{"formula": "chalcopyrite magnesium germanium diphosphide", "xc": "AMSET without the carriers' screening of phonons (r²SCAN's bands fitted to HSE06's, with spin-orbit coupling)", "polar optical phonon (POP) fraction of intrinsic hole scattering at 600 K [%]": 91, "AMSET peak σS² along the most favorable axis divided by σS² along the least favorable axis at equal p-type doping and 600 K": 1.1, "AMSET best-axis power factor S²σ at optimal hole doping at 600 K [μW/(cm K²)]": 21.3, "electrical conductivity σ computed with AMSET for 10¹⁹ cm⁻³ hole doping at 600 K [S/cm]": 53, "hole mobility at p = 10¹⁹ cm⁻³ and 600 K (AMSET) [cm²/(V s)]": 33}